Computed values

| Compound | Space group | Method | Result |
|---|---|---|---|
| AlHfMn<sub>2</sub> | Fm-3m, cubic | r²SCAN | cell volume V (16 atoms) 248.5 Å³ |
| Mo<sub>6</sub>V | R-3m, rhombohedral | PET-OMat-S (machine-learned potential) | cell volume V (hexagonal axes, 21 atoms) 324.1 Å³ |
| La<sub>2</sub>ScSn<sub>2</sub> | P4/mbm, tetragonal | r²SCAN | cell volume V (10 atoms) 305.4 Å³ |
| Au<sub>2</sub>Zn<sub>3</sub> | R-3m, rhombohedral | PET-MAD-S 1.6 (machine-learned potential) | cell volume V (hexagonal axes, 15 atoms) 231.5 Å³ |
| GaLiSn | P-6m2, hexagonal | r²SCAN | cell volume V 125.4 Å³; number of formula units Z 2 |
| Cm2Cl5 | C2/c | r²SCAN | cell volume V 705.3 Å³; number of atoms in the cell 28; volume per atom 25.19 Å³ |
| Nb2IrZn2Ga | Cmcm | r²SCAN | cell volume V (Z = 4) 360.0 Å³ |
| Ni3RhAs3Te2 | R3m | r²SCAN | cell volume V (hexagonal axes) 493.0 Å³; number of formula units Z 3 |
| CaGeSr | F-43m, cubic | r²SCAN | cell volume V (12 atoms) 409.1 Å³ |
| HfSiC2 | P63mc | r2SCAN+rVV10 | cell volume V 104.1 Å³; number of atoms in the cell 8 |
| CuGaTe<sub>4</sub>Zn<sub>2</sub> | I-42m, tetragonal | GGA-PBEsol | cell volume V 437.1 Å³; number of formula units Z 2 |
| Al<sub>4</sub>AsIn<sub>2</sub>PSb<sub>4</sub> | Cm, monoclinic | r²SCAN | cell volume V 685.1 Å³; number of atoms in the cell 24; volume per atom 28.55 Å³ |
| Br<sub>6</sub>PtSe<sub>2</sub> | P-1, triclinic | optB86b-vdW | cell volume V (Z = 1) 274.2 Å³ |
| ordered K<sub>1.75</sub>Rb<sub>0.25</sub>PdSSe | P1, triclinic | r²SCAN | cell volume V (20 atoms) 519.6 Å³ |
| In<sub>2</sub>Pd | I4/mcm, tetragonal | MACE-MPA-0 (machine-learned potential) | cell volume V (12 atoms) 253.6 Å³ |
| titanium monosulfide | P6<sub>3</sub>mc, hexagonal | MACE-MPA-0 (machine-learned potential) | cell volume V 76.10 Å³; number of formula units Z 2 |